Computed values

Zr(CO3)2 (P42/nmc) / r2SCAN+rVV10 / net moment: 0.0 μB per atom
VIrSi (Pnma, orthorhombic) / r2SCAN meta-GGA / net moment: 0.0 μB per atom
BaCoO2 (Cmme), +1.5% biaxial strain in the (010) plane, other dimensions held / HSE06 hybrid DFT / net moment: 0.0 μB per atom
K2PaV2O7 (C2/m, monoclinic) / r2SCAN+U / net moment: 0.2 μB per atom
Rb2CrI5 (Cm, monoclinic) / r2SCAN+U+rVV10 / net moment: 0.0 μB per atom
TiTa3B4 (Pmm2, orthorhombic) / r2SCAN meta-GGA / net moment: 0.0 μB per atom
ordered MnAu5Al0.5In0.5 (I4/mmm, tetragonal), spins ferromagnetic / DFT-LDA / net moment: 0.6 μB per atom
Rb2PuZrSe4 (P2/m, monoclinic) / r2SCAN+rVV10 / net moment: 0.0 μB per atom